First-principles data

Crystal & Symmetry & Functional & Result \\
\hline
rhombohedral Bi$_3$SbTe$_6$ & R3m, no. 160 & rev-vdW-DF2 & unit cell volume (hexagonal axes) 1026 Å³; number of formula units Z 3; volume per atom 34.19 Å³ \\
rhombohedral Sc$_2$Si & R$\bar{3}$, no. 148 & r²SCAN & unit cell volume (hexagonal axes) 4393 Å³; number of formula units Z 72 \\
tetragonal NdAuSb$_2$ & P4/nmm, no. 129 & PBEsol & unit cell volume 193.1 Å³; number of formula units Z 2; volume per atom 24.13 Å³ \\
rhombohedral YIn$_3$AlN$_5$ & R3m, no. 160 & r²SCAN-L & unit cell volume (hexagonal axes, 30 atoms) 455.0 Å³ \\
monoclinic Al$_2$Se$_3$S$_2$ & Cm, no. 8 & HSE06 & unit cell volume (14 atoms) 340.3 Å³; volume per atom 24.31 Å³ \\
Tl4SeS3 & Fmm2 & rev-vdW-DF2 & unit cell volume 876.8 Å³; number of formula units Z 4 \\
CuBiNH & R3m & rev-vdW-DF2 & unit cell volume (hexagonal axes) 166.0 Å³; number of atoms in the cell 12 \\
L21 NbCo$_2$Sn & - & LDA & unit cell volume (Z = 4) 218.8 Å³ \\
orthorhombic Ba$_2$Ni$_3$N$_2$ & Aea2, no. 41 & r²SCAN & unit cell volume (28 atoms) 539.3 Å³ \\
RbLiGeF6 & P312 & PBEsol & unit cell volume (Z = 1) 139.1 Å³ \\
hexagonal WMoS$_2$Se$_2$ & P$\bar{6}$m2, no. 187 & GFN1-xTB (tight binding) & unit cell volume 109.2 Å³; number of atoms in the cell 6 \\
tetragonal SrCuTeF & P4/nmm, no. 129 & r²SCAN & unit cell volume 165.5 Å³; number of atoms in the cell 8 \\
rhombohedral V$_2$AsCl & R$\bar{3}$m, no. 166 & r²SCAN & unit cell volume (hexagonal axes, Z = 3) 224.5 Å³ \\
Sc2ZnGe & Fm-3m & r²SCAN & unit cell volume (Z = 4) 292.2 Å³ \\
tetragonal CaRh$_2$Si$_2$ & I4/mmm, no. 139 & LDA & unit cell volume 159.3 Å³; number of formula units Z 2 \\
orthorhombic BaSrSnO$_4$ & Cmcm, no. 63 & SevenNet-0 (machine-learned potential) & unit cell volume 455.5 Å³; number of formula units Z 4 \\
tetragonal RhCo & P4/mmm, no. 123 & LDA & unit cell volume 23.06 Å³; number of atoms in the cell 2 \\
orthorhombic PtRh$_2$Zn & Cmmm, no. 65 & HSE06 & unit cell volume (Z = 2) 111.6 Å³ \\
tetragonal TaW$_6$ & I4/mmm, no. 139 & PBE & unit cell volume 229.3 Å³; number of atoms in the cell 14 \\
tetragonal Ca$_2$Co$_4$GaP$_3$ & P4mm, no. 99 & r²SCAN & unit cell volume (10 atoms) 145.8 Å³ \\
tetragonal TiPt$_6$Ga & P4/mmm, no. 123 & SevenNet-l3i5 (machine-learned potential) & unit cell volume (Z = 1) 123.1 Å³ \\
Rb2PtSe2 & Immm & r²SCAN+rVV10 & unit cell volume 287.0 Å³; number of formula units Z 2 \\
rhombohedral CsK$_2$Al$_3$F$_{12}$ & R$\bar{3}$m, no. 166 & r²SCAN & unit cell volume (hexagonal axes) 807.3 Å³; number of formula units Z 3 \\
monoclinic K$_2$Hf$_3$O$_6$(O$_2$) & P2$_1$/m, no. 11 & r²SCAN0 & unit cell volume (Z = 2) 443.0 Å³; volume per atom 17.04 Å³ \\